1. Cr2RuSb6 (P21/c, no. 14): r²SCAN+rVV10 net moment 0.00 μB/formula unit
2. Pt3Ni2Cd (P4/mmm, no. 123): LDA (remark: another spin order may be lower) total magnetic moment per formula unit 1.52 μB
3. Al8CON6 (Pmn21, no. 31): r2SCAN magnetic moment 0.00 μB/formula unit
4. NiPd (R-3m, no. 166): PBE total moment μ_tot 1.00 μB per formula unit